DFT results

MgTeMoO6 (P21212) was studied in rev-vdW-DF2, where its conventional cell volume equals 237.0 Å³ and its number of atoms in the cell equals 18.

Within r2SCAN, orthorhombic Sr$_{3}$Cu$_{3}$Zn (Cmcm, #63) is found to have a unit cell volume of 697.8 Å³ and a number of atoms in the cell of 28.

rhombohedral ScIn$_{3}$Se$_{6}$ (R3m, #160) was studied in LDA, where its unit-cell volume (hexagonal axes, Z = 3) equals 722.4 Å³ and its volume per atom equals 24.08 Å³.

Within MACE-MPA-0 (machine-learned potential), orthorhombic Au$_{6}$InGe (Pmmm, #47) is found to have a volume of the unit cell of 152.4 Å³ and a number of formula units Z of 1.

Within r²SCAN+rVV10, orthorhombic Cs$_{2}$PdPt$_{2}$S$_{4}$ (Fmmm, #69) is found to have a volume of the conventional unit cell of 2819 Å³, a number of formula units Z of 12 and a volume per atom of 26.10 Å³.

orthorhombic SnSiO$_{4}$ (Cmmm, #65) was studied in PET-OMat-S (machine-learned potential), where its unit cell volume equals 122.6 Å³ and its number of formula units Z equals 2.

Within MACE-MPA-0 (machine-learned potential), LaYSc2O6 (I-42m) is found to have a unit-cell volume of 260.5 Å³ and a number of atoms in the cell of 20.

tetragonal SnGe$_{2}$SiO$_{8}$ (P$\bar{4}$, #81) was studied in r2SCAN, where its volume of the unit cell (12 atoms) equals 201.7 Å³ and its volume per atom equals 16.81 Å³.

Within HSE06, monoclinic LaAgO$_{2}$ (P2/c, #13) is found to have a cell volume V (8 atoms) of 146.5 Å³.

Within r²SCAN+rVV10, PbF4 (P4/nbm) is found to have a cell volume V (10 atoms) of 128.2 Å³ and a volume per atom of 12.82 Å³.

Within PBEsol, α-quartz GeO2 (P3221) is found to have a cell volume (Z = 3) of 122.6 Å³.

Within r2SCAN, orthorhombic LiMoO$_{3}$ (Imm2, #44) is found to have a unit-cell volume of 415.2 Å³, a number of atoms in the cell of 40 and a volume per atom of 10.38 Å³.

Within r2SCAN, triclinic LiMoS$_{2}$ (P$\bar{1}$, #2) is found to have a unit cell volume (Z = 4) of 246.6 Å³.

Within RPBE, tetragonal KAg$_{2}$PS$_{4}$ (I$\bar{4}$2m, #121) is found to have a unit cell volume (16 atoms) of 400.6 Å³.

NbRu2Ag (Fm-3m) was studied in PBE, where its unit-cell volume equals 250.5 Å³ and its number of atoms in the cell equals 16.

Within r2SCAN, CuPtF6 (R-3) is found to have a volume of the conventional unit cell (hexagonal axes, 24 atoms) of 291.0 Å³.

Within PBEsol, hexagonal K$_{3}$Mo$_{2}$O$_{7}$Br (P6$_{3}$/mmc, #194) is found to have a cell volume V (26 atoms) of 482.6 Å³.

triclinic InAl$_{2}$Ga$_{2}$Sb$_{5}$ (P1, #1) was studied in r2SCAN, where its unit-cell volume equals 606.1 Å³ and its number of formula units Z equals 2.

Within PBEsol, hexagonal CaAgAs (P6$_{3}$mc, #186) is found to have a conventional cell volume (6 atoms) of 127.7 Å³.

Within PET-OMat-S (machine-learned potential), tetragonal NbNiCo$_{2}$ (P4/mmm, #123) is found to have a volume of the conventional unit cell (Z = 1) of 48.76 Å³.

Within PBE, L10 PdFe is found to have a conventional cell volume of 27.66 Å³ and a number of formula units Z of 1.

LiScZr15O31 (P1) was studied in r2SCAN, where its unit cell volume (48 atoms) equals 567.4 Å³ and its volume per atom equals 11.82 Å³.

Cd4SSe2Te (P3m1) was studied in r2SCAN, where its unit cell volume equals 235.7 Å³, its number of formula units Z equals 1 and its volume per atom equals 29.46 Å³.

CdBe2STe2 (C222) was studied in HISS, where its conventional cell volume equals 252.7 Å³ and its number of atoms in the cell equals 12.